r2SCAN meta-GGA gives a dilute Pt impurity in dinickel silicide (Ni2Si) (Pnma) (remark: it replaces Ni; with a chemical potential of -0.64 eV for the replaced atom) a solution energy relative to the elemental solute of -0.56 eV. r2SCAN meta-GGA gives a dilute Nb impurity in CaF2-type cobalt disilicide (remark: it replaces Si; with a chemical potential of -0.25 eV for the replaced atom) a solution energy relative to the elemental solute of 0.33 eV.